Calculated properties

CdFeF5 (C2/c) was studied in r2SCAN+U, where its average volume per atom equals 14.2 Å³ per atom. tetragonal PbMnTc2O6 (No. 105) was studied in r2SCAN+U, where its site magnetic moment (max.) equals 4.23 μ_B, its μ0M equals 0.00 T and its E(lowest non-FM order) − E(FM) equals -170.2 meV per magnetic atom. tetragonal NaAu2P (No. 141) was studied in r2SCAN+rVV10, where its density ρ equals 8.84 g/cc and its E_coh equals 3.41 eV per atom. Within PBE+D3(BJ), hexagonal AgIn (No. 187) (remark: without LO-TO splitting) is found to have a highest Γ-point phonon frequency of 162 1/cm. Within r2SCAN, orthorhombic ordered Na0.5Li0.5CaF3 (No. 36) is found to have a magnetic moment of 0.00 μB/atom. Within r2SCAN+rVV10, orthorhombic RbAuSeS (No. 65) is found to have an average volume per atom of 27.4 Å³ per atom. Within r2SCAN+U, RbGaCrF4 (Cm) is found to have a site magnetic moment (max.) of 2.99 μ_B, a μ0M of 0.00 T and an E(lowest non-FM order) − E(FM) of -2 meV per magnetic atom. tetragonal Al3Ag (No. 123) was studied in PBEsol (remark: doubtful), where its mean carrier speed at the Fermi energy equals 9.437 10⁵ m/s. hexagonal W2BSi (No. 187) (on the lattice of W2CSi) was studied in LDA, where its density of states within about 0.2 eV of the Fermi energy equals 0.683 states/eV per atom and its mean carrier speed at the Fermi energy equals 3.649 10⁵ m/s. Within HSE06@PBE, rhombohedral InGaO3 (No. 155) is found to have a calculated VBM–CBM gap of 2.87 eV. In experiments on InGaO3 (β-Ga2O3 type, C2/m), the band gap is 3.3 eV (approximate). tetragonal PbSe (No. 141) was studied in HSE06 with spin-orbit coupling, where its calculated VBM–CBM gap equals 1.03 eV. In experiments on PbSe (cubic, Fm-3m), the band gap is 0.27 eV (300 K). Within PBEsol+D3(BJ), the (10-10) surface plane of δ-AuSn (No. 194) (15.0 Å film) (remark: doubtful: it includes the strain energy of another functional's geometry) is found to have a surface energy γ of 1.15 J/m2. Within r2SCAN, LiBeGe (F-43m) is found to have a formation enthalpy of -0.03 eV per atom. tetragonal B3P2Sb (No. 119) was studied in TASK (remark: doubtful), where its me* equals 0.31 m_e. trigonal ZnHfTeO6 (No. 150) was studied in r2SCANh, where its formation enthalpy equals -2.16 eV per atom. Within r2SCAN, tetragonal AgCdSb2O7 (No. 115) is found to have a formation enthalpy of -1.29 eV per atom. tetragonal BaIr2Si2 (No. 139) was studied in r2SCAN, where its bulk modulus K equals 84 GPa. Within PBE, rhombohedral CaHf(BO3)2 (No. 167) is found to have a density ρ of 4.79 g/cc, an energy relative to the most stable decomposition products of 10 meV/atom and an E_coh of 6.90 eV per atom. Within LDA, monoclinic Na5LuW4O16 (No. 12) is found to have a formation enthalpy of -2.51 eV per atom. Li-aegirine (LiFeSi2O6) (No. 15) was studied in r2SCAN+U, where its density ρ equals 3.41 g/cc and its energy relative to the most stable decomposition products equals -4 meV/atom. Within PBEsol, rock-salt SrTe (Fm-3m) (-3% uniaxial strain along [001]) is found to have a density ρ of 5.059 g/cc, a mean NN distance of 3.208 angstrom, a shortest Sr nearest-neighbour distance of 3.208 angstrom, a longest Sr–neighbour distance in the first coordination sphere of 3.318 angstrom and an average strain perpendicular to the loading direction of 0.327 %. In experiments on unstrained SrTe (rock-salt, Fm-3m), the density is 4.83 g/cm³. tetragonal MnPdTe (No. 129) was studied in r2SCAN+rVV10, where its density ρ equals 8.20 g/cc, its energy relative to the most stable decomposition products equals 80 meV/atom, its E_coh equals 3.89 eV per atom and its DOS at the Fermi level equals 0.01 per eV per atom. Within HSE06, orthorhombic CsAuS (No. 63) is found to have an average volume per atom of 35.3 Å³ per atom. hexagonal PdTe was studied in r2SCAN, where its density of states within about 0.2 eV of the Fermi energy equals 0.491 states/eV per atom, its mean carrier speed at the Fermi energy equals 5.917 10⁵ m/s, its Drude plasma energy ħω_p averaged over directions equals 5.673 eV, its free-carrier plasma energy in the ab plane equals 5.087 eV, its ωp ∥ c equals 6.694 eV and its bulk resistivity × MFP, directional mean equals 10.32 10⁻¹⁶ Ω m².